First-principles data

Bi8Se9 [No. 166] | GFN1-xTB (tight binding) | unit cell volume (hexagonal axes, 51 atoms) 1348 Å³
NaBiTa2O6 [No. 225] | MACE-MPA-0 (machine-learned potential) | unit cell volume 523.4 Å³ | number of formula units Z 4